Computed values

Formula, Symmetry, Method, Remark, Magnetic moment [μB/formula unit]
Ag2Ga2TeSe3, C2, r2SCAN meta-GGA, -, 0.00
Sr4MnTi3O12, Im-3m, r²SCAN+U, -, 0.00
Sc6PtGa2 intermetallic, Immm, r2SCAN meta-GGA, -, 0.59
post-perovskite calcium iridate, -, GGA-PBE, other calculations of this phase find no net moment, 0.64
LuPtSn intermetallic, P-62m, GGA-PBE, -, 0.00
Ca3RuMnO7, I4mm, r2SCAN meta-GGA, another spin order may be lower, 4.62
GeSi2Te5, Cmcm, r²SCAN+rVV10, -, 0.00
Ti3Mn2 intermetallic, I4/mmm, r2SCAN meta-GGA, -, 0.33
HfTi12Sn3 intermetallic, Pmmm, r2SCAN meta-GGA, -, 0.00
RbLa2CuS6 (rubidium lanthanum copper sulfide), Imm2, r²SCAN+rVV10, -, 0.00
C10H20CuN2O4, P1, r²SCAN+rVV10, -, 1.00
ScAlN2, R-3m, r2SCAN meta-GGA, -, 0.00
Cr4CoGaSi2, I4/mcm, r2SCAN meta-GGA, -, 0.00
AuFeFBr3, P1, r²SCANh, -, 0.00
Cs3BaBr5, C2/c, r²SCAN+rVV10, -, 0.00
W3VSe8 (tungsten vanadium selenide), P-6m2, rev-vdW-DF2, -, 0.85
arsenic monofluoride (AsF), P2_1/m, r²SCAN+rVV10, -, 0.00
InAlN2 (indium aluminum nitride), Pna2_1, HSEsol, -, 0.00
Ag2Ga3As4, P-4m2, r2SCAN meta-GGA, -, 0.00
MgAlIO6, P4_2nm, r2SCAN meta-GGA, -, 0.00
LiMn2SnN, P4/mmm, r2SCAN meta-GGA, -, 0.00
Si3As2, C2/m, r2SCAN meta-GGA, -, 0.00
BaSrAl6, Amm2, r2SCAN meta-GGA, -, 0.00
ilmenite-type zinc metagermanate, R-3, r²SCAN+rVV10, -, 0.00